First-principles data

orthorhombic Co5NiAl6 [Immm, no. 71] by DFT-HSE06 (remark: doubtful) => volume of the unit cell 280.5 Å³, number of atoms in the cell 24, volume per atom 11.69 Å³
tetragonal LaYSc2O6 [I-42m, no. 121] by DFT (LDA) => volume of the unit cell 243.9 Å³, number of formula units Z 2